{"formula": "Mg3Cu2Sn", "sg": "P4/mmm, tetragonal", "xc": "r²SCAN", "enthalpy of formation [eV atom⁻¹]": -0.06}